Computed values

crystal; symmetry; method; result
tetragonal Zn₃In; I4/mmm; DFT-r2SCAN; unit-cell volume (8 atoms) 137.5 Å³
tetragonal Ac₅Sc₂Nb₃Te₅; I4/mmm; r²SCAN+rVV10; "unit-cell volume 1876 Å³; number of atoms in the cell 60"
monoclinic Li₂TiS₃; C2/c; DFT-r2SCAN; unit-cell volume (Z = 8) 787.7 Å³
hexagonal BaTiS₃; P6₃/mmc; SevenNet-0 (machine-learned potential); unit-cell volume (10 atoms) 235.6 Å³